Q: What does r2SCAN+rVV10 shifted to the HSE06 gap give for K₄Au₂BiSb (potassium gold bismuth antimonide) in No. 38?
A: The refractive index at 589 nm (along a) is 4.12, the refractive index at 589 nm (along b) is 2.88 and the refractive index at 589 nm (along c) is 4.65.

Task: estimate the r²SCAN result for Zr₃VSe₆ (zirconium vanadium selenide) in No. 148.
Answer: magnetic moment 0.00 μB per atom

Task: estimate the r²SCAN result for the Co-Ir compound Co₄Ir in No. 74.
Answer: mean Bader basin volume (Co) 10.3 Å³ and mean Bader basin volume (Ir) 17.1 Å³

Q: What does TPSS give for a (010) slab of ordered Mg₀.₅Cd₀.₅S in No. 33 (12.2 Å thick) (remark: doubtful: it includes the strain energy of another functional's geometry)?
A: The surface energy is 0.43 J/m².

Q: What does r²SCAN give for the V-Co-Al compound V₂Co₉Al in No. 123?
A: The field gradient Vzz (V) is 0.31 ×10²¹ V/m², the field gradient's asymmetry (V) is 0.00, the quadrupole coupling size (V) is 0.386 MHz, the highest NQR line (V) is 0.083 MHz, the field gradient Vzz (Al) is 0.17 ×10²¹ V/m² and the field gradient's asymmetry (Al) is 0.00.

Task: estimate the r²SCAN result for the Y-Mg-Cu compound YMgCu₁₀ in No. 47.
Answer: interband ε2 (0.5 eV) 116, interband ε2 (0.75 eV) 66, interband ε2 (1 eV) 37, interband ε2 (1.25 eV) 23, interband ε2 (1.5 eV) 13 and interband ε2 (2 eV) 11

Task: estimate the r2SCAN+rVV10 result for MgN₂I₂ in No. 12.
Answer: volume 29.9 Å³ per atom

Q: What does r²SCAN give for Cd₅ZnS₂Te₄ in No. 156?
A: The volume is 30.6 Å³ per atom.